First-principles data

V2OF5 (Ima2, no. 46) was studied in r2SCAN+U, where its volume of the conventional unit cell (32 atoms) equals 544.3 Å³ and its volume per atom equals 17.01 Å³.
Al3PdSc2 (P63/mmc, no. 194) was studied in r²SCAN, where its volume of the conventional unit cell equals 209.4 Å³, its number of formula units Z equals 2 and its volume per atom equals 17.45 Å³.
Within MS1, CuAuPtFe (I-4m2, no. 119) is found to have a volume of the conventional unit cell (Z = 2) of 111.1 Å³ and a volume per atom of 13.88 Å³.
Ag2W5Mg3 (P4/nmm, no. 129) was studied in r²SCAN, where its volume of the conventional unit cell equals 1379 Å³, its number of formula units Z equals 8 and its volume per atom equals 17.24 Å³.
Within MACE-MPA-0 (machine-learned potential), Cr4CN3 (Pm-3m, no. 221) (remark: not the ground state) is found to have a volume of the conventional unit cell (Z = 1) of 65.63 Å³.
Rh5Ta4As5 (I-4, no. 82) was studied in r²SCAN, where its volume of the conventional unit cell equals 517.2 Å³ and its number of atoms in the cell equals 28.
Within HSE, ScInCaSe3 (Cmcm) is found to have a volume of the conventional unit cell (Z = 4) of 658.2 Å³.
Within GFN1-xTB (tight binding), Si7Ge9 (P3m1) is found to have a volume of the conventional unit cell of 372.4 Å³ and a number of atoms in the cell of 16.
Within DFT-LDA, Ge3C (P3m1, no. 156) is found to have a volume of the conventional unit cell of 133.0 Å³ and a number of formula units Z of 2.
Bi2ZnHf2 (I4/mmm, no. 139) was studied in r2SCAN+rVV10, where its volume of the conventional unit cell equals 239.7 Å³ and its number of formula units Z equals 2.
Sn4Pt2RhCo (P2/m, no. 10) was studied in r²SCAN, where its volume of the conventional unit cell (8 atoms) equals 153.0 Å³.
sodium pyrosilicate (Na6Si2O7) (P2/c, no. 13) was studied in GGA-PBEsol, where its volume of the conventional unit cell equals 396.8 Å³, its number of atoms in the cell equals 30 and its volume per atom equals 13.23 Å³.
Sn2Cu (I4/mcm, no. 140) was studied in MS1, where its volume of the conventional unit cell (Z = 4) equals 243.5 Å³.
GaIn3O6 (R3, no. 146) was studied in GGA-PBE, where its volume of the conventional unit cell (hexagonal axes) equals 372.3 Å³, its number of atoms in the cell equals 30 and its volume per atom equals 12.41 Å³.
Co4NbTi (F-43m, no. 216) was studied in PET-OMat-S (machine-learned potential), where its volume of the conventional unit cell (Z = 4) equals 298.3 Å³ and its volume per atom equals 12.43 Å³.
Within GGA-PBEsol, Al5Se8 (F-43m, no. 216) is found to have a volume of the conventional unit cell (52 atoms) of 1115 Å³.
Within SOGGA11, Li2CdSnTe4 (I-42m) is found to have a volume of the conventional unit cell of 541.5 Å³ and a number of formula units Z of 2.
Within GGA-PBE, Zn4SnSiO8 (P2/m) is found to have a volume of the conventional unit cell of 149.7 Å³, a number of atoms in the cell of 14 and a volume per atom of 10.69 Å³.
TaVN (P3m1) was studied in r²SCAN, where its volume of the conventional unit cell equals 35.92 Å³ and its number of formula units Z equals 1.
HfTaNbC3 (P4mm) was studied in AM05, where its volume of the conventional unit cell equals 136.3 Å³ and its number of formula units Z equals 2.
Sr2PbC3O9 (C2) was studied in r²SCAN, where its volume of the conventional unit cell equals 425.9 Å³ and its number of atoms in the cell equals 30.
Within MACE-MPA-0 (machine-learned potential), IrSrBaO4 (I4mm, no. 107) is found to have a volume of the conventional unit cell of 211.5 Å³ and a number of atoms in the cell of 14.
GdSeO3Cl (Pnma, no. 62) was studied in PBE+U, where its volume of the conventional unit cell (24 atoms) equals 479.0 Å³ and its volume per atom equals 19.96 Å³.
Within GAM, CaZn2AlSi (I-4m2) is found to have a volume of the conventional unit cell of 177.7 Å³ and a number of formula units Z of 2.
Within PET-OMat-S (machine-learned potential), In2Ga3P2As3 (Cm) is found to have a volume of the conventional unit cell of 494.7 Å³ and a number of formula units Z of 2.
GaPd8Co2 (C2/m, no. 12) was studied in GGA-PBEsol, where its volume of the conventional unit cell equals 304.7 Å³, its number of formula units Z equals 2 and its volume per atom equals 13.85 Å³.
Nb3S3SeTe2 (Cm, no. 8) was studied in rVV10, where its volume of the conventional unit cell equals 421.5 Å³ and its number of formula units Z equals 2.
CuAl4 (R-3m) was studied in GGA-PBE, where its volume of the conventional unit cell (hexagonal axes, 15 atoms) equals 230.6 Å³ and its volume per atom equals 15.37 Å³.
BaSrPtSi (R3m) was studied in r²SCAN, where its volume of the conventional unit cell (hexagonal axes, 12 atoms) equals 418.8 Å³ and its volume per atom equals 34.90 Å³.
Within r2SCAN+U+rVV10, V2TeO8 (P-3) is found to have a volume of the conventional unit cell (11 atoms) of 154.9 Å³.
Within r²SCAN, Mo2WV (P4/mmm, no. 123) is found to have a volume of the conventional unit cell (Z = 1) of 60.28 Å³.
ZnCdB2As4 (I-42m, no. 121) was studied in r2SCAN+rVV10, where its volume of the conventional unit cell (16 atoms) equals 286.7 Å³.